CaLaAsSe (R3m, #160), calculated at 600 K by r2SCAN+rVV10 -> force from third-order IFCs as % of that from second-order IFCs at classical thermal displacements 24, four-phonon scattering as a percentage of all scattering of heat-carrying phonons 15, percentage of lattice thermal conductivity from wave-like tunnelling 3
Sr2InRhO5 (Cmc2_1, #36) by DFT-r2SCAN -> per-atom electron population of the occupied O(2p) states 5.1, mean energy of the filled oxygen 2p states measured from the valence band edge -3.15 eV
TiVCoAl (F-43m, #216) by DFT-r2SCAN -> hydrostatic pressure coefficient of the energy gap -7.8 meV/GPa, calculated band gap volume deformation potential 1.20 eV, logarithmic derivative of the magnetic moment with respect to volume 1.12, incompressibility K 154 GPa
P-4m2 HgCdTe2(100) [zincblende (110)] on Cmcm InI(010) by r2SCAN+rVV10 -> W_sep 0.24 J/m^2, shortest interatomic distance across the interface 2.96 Å, interface dipole potential step ΔV 0.49 eV
Hg3Ga2O6 (R-3c, #167), in the Sr3Ga2O6 lattice by DFT-PBEsol -> hole effective mass (harmonic mean over directions) 2.240 mₑ
alpha-quartz SiO2, Sn atom occupying a Si lattice site paired with a N atom occupying an O lattice site by DFT-HSE06 -> complex binding energy (neutral pair from neutral constituents, energy released on pairing) 0.31 eV
YPtSb(110) [F-43m]/Ca2PI(10-14) [R-3m] heterojunction by r2SCAN+rVV10 with HSE06 band edges -> valence-band offset (YPtSb minus Ca2PI) 1.73 eV, conduction-band offset (YPtSb minus Ca2PI) 0.0439 eV
La2RhSn8 (P4/mmm, #123) by DFT-r2SCAN (remark: metallic, and in good metals electrons carry most of the heat) -> Pugh's ratio B/G 1.97, longitudinal elastic wave velocity (vl) 3.84 km/s, transverse wave speed cT 2.11 km/s, average speed of sound 2.35 km/s, θD 237 K, minimum lattice thermal conductivity 0.51 W/m·K
BaAlGeF (P4/nmm, #129) by DFT-r2SCAN -> ΔEf -1.90 eV per atom
Cr2Ti3Sb(PO4)6 (P1, #1) by r2SCAN+U -> electric field gradient Vzz at Sb -16.0 ×10²¹ V/m², η of the EFG at Sb 0.30, magnitude of CQ(Sb) 210 MHz, highest Sb NQR frequency 61.9 MHz
TlCdBr3(001) surface (Pnma, #62), 7.6 Å thin film by HISS -> valence band maximum below the vacuum level 7.37 eV
NbWMo2 (F-43m, #216) by DFT-HSE06 -> atomic volume 16.0 Å³/atom
U2AsN2 (P-3m1, #164) by DFT-r2SCAN -> per-atom electron population of the occupied U(6d) states 2.0, occupied U 6d band centre relative to EF -3.91 eV, per-atom electron population of the occupied U(5f) states 2.7, occupied U 5f band centre relative to EF -1.37 eV, per-atom electron population of the occupied As(4s) states 1.4, occupied As 4s band centre relative to EF -10.38 eV
MgMn10N8 (C2/m, #12) by DFT-r2SCAN -> DOS at the Fermi level 0.35 per eV per atom
Cu3ZrSe4 (Amm2, #38) by DFT-r2SCAN -> absorption cross section per particle volume (C_abs/V) for a small sphere immersed in water, 400 to 700 nm 17 μm²/μm³, absorption cross section per particle volume (C_abs/V) for a small sphere immersed in water, 700 to 1350 nm 7.6 μm²/μm³
KTaS5 (P2_1/c, #14), P atom occupying a S lattice site, 4e position (0.45, 0.08, 0.05), grown under conditions most conducive to this defect by r2SCAN with HSE06 band edges -> E_form (EF at midgap) 2.36 eV
orthorhombic LaScO3 (Pnma, #62), Sc antisite on the La site, under the most favorable growth conditions for the defect by r2SCAN with HSE06 band edges -> formation energy E_f of the defect with charge -1 for a Fermi level at the top of the valence band 6.61 eV
YCuZrS4 (Imma, #74) by DFT-r2SCAN -> Pugh's ratio B/G 2.14, longitudinal elastic wave velocity (vl) 5.46 km/s, transverse wave speed cT 2.93 km/s, average speed of sound 3.27 km/s, θD 349 K, minimum lattice thermal conductivity 0.81 W/m·K
Dy4RhIn (F-43m, #216) by DFT-r2SCAN -> per-atom electron population of the occupied In(5p) states 2.4, occupied In 5p band centre relative to EF -2.18 eV
Cs2SrCu2Cl6 (C2/m, #12) by r2SCAN+rVV10 -> Bader volume averaged over Cs sites 39.4 Å3, Bader volume averaged over Sr sites 18.2 Å3, Bader volume averaged over Cu sites 15.2 Å3, Bader volume averaged over Cl sites 33.4 Å3
GaAsSe3 (Cmc2_1, #36) by rev-vdW-DF2 -> mass density 5.11 g cm⁻³
Ba2CaTi3F18 (Immm, #71) by DFT-PBEsol (remark: doubtful) -> electron effective mass 7.94 mₑ
SmOBr (P4/nmm, #129), holes by r2SCAN+SOC -> Seebeck coefficient (1e+18 cm⁻³ doping, 600 K) 720 μV K⁻¹, Seebeck coefficient (1e+19 cm⁻³ doping, 600 K) 522 μV K⁻¹, Seebeck coefficient (1e+20 cm⁻³ doping, 600 K) 325 μV K⁻¹, Seebeck coefficient (1e+21 cm⁻³ doping, 600 K) 141 μV K⁻¹
YFe4Ga (F-43m, #216) by DFT-r2SCAN -> atomic volume 15.1 Å³/atom